At the PBEsol+DMFT level, rhombohedral Y$_5$Ti$_3$N$_8$ (R-3m, rhombohedral) (uniaxially strained by +1.6% along [1-100], zero transverse strain) shows an electronic heat capacity coefficient γ of 14.00 mJ/(mol K²).
At the PBEsol+DMFT level, tetragonal NaPdTl$_2$F$_6$ (I4/mmm, tetragonal) shows an electronic heat capacity coefficient γ of 8.09 mJ/(mol K²).
According to PBEsol+DMFT, NbCo2 (Fd-3m) has an electronic heat capacity coefficient γ of 13.794 mJ/(mol K²). As measured, it has a Sommerfeld coefficient of 18.9 mJ/(mol K²) (MgCu2 type).
At the PBEsol+DMFT level, Ca2ScMoO6 (C2/m) shows an electronic heat capacity coefficient γ of 25.57 mJ/(mol K²).
At the PBEsol+DMFT level, CaNbO3 (Imma) shows an electronic heat capacity coefficient γ of 6.190 mJ/(mol K²).
According to PBEsol+DMFT, a (110) film of ZrTiCu (about 9 Å thick, with Ag for the outermost Cu) has an electronic heat capacity coefficient γ of 15.312 mJ/(mol K²).
According to PBEsol+DMFT, trigonal Nb$_2$MoS$_2$Se$_4$ (P3m1, trigonal) has an electronic heat capacity coefficient γ of 15.858 mJ/(mol K²).
According to PBEsol+DMFT, tetragonal NiAu$_2$ (I4/mmm, tetragonal) has an electronic heat capacity coefficient γ of 7.866 mJ/(mol K²).
At the PBEsol+DMFT level, a slab model of the (010) surface of MgNi$_5$ (approximately 11 Å thick) shows an electronic heat capacity coefficient γ of 111.54 mJ/(mol K²).
According to PBEsol+DMFT, CuAl2-type Ta$_2$Ni (ε$_{biax}$ = +1% in the (100) plane) has an electronic heat capacity coefficient γ of 7.929 mJ/(mol K²).
According to PBEsol+DMFT, tetragonal RuPt (P4/mmm, tetragonal) has an electronic heat capacity coefficient γ of 7.344 mJ/(mol K²).
At the PBEsol+DMFT level, orthorhombic ordered Ti$_{0.25}$Zr$_{0.75}$ (Pmm2, orthorhombic) shows an electronic heat capacity coefficient γ of 2.531 mJ/(mol K²).
At the PBEsol+DMFT level, a slab model of the (110) surface of IrCo$_2$Al (about 7 Å thick, with gallium in place of the outermost aluminum) shows an electronic heat capacity coefficient γ of 20.672 mJ/(mol K²).
According to PBEsol+DMFT, tetragonal BaLaCuO$_4$ (I4mm, tetragonal) (ε$_{biax}$ = +1% in the (001) plane) has an electronic heat capacity coefficient γ of 5.369 mJ/(mol K²).
According to PBEsol+DMFT, cubic Pd$_7$Au (Fm-3m, cubic) has an electronic heat capacity coefficient γ of 42.096 mJ/(mol K²).
According to PBEsol+DMFT, hexagonal ZrRuSi (P-62m, hexagonal) has an electronic heat capacity coefficient γ of 3.375 mJ/(mol K²).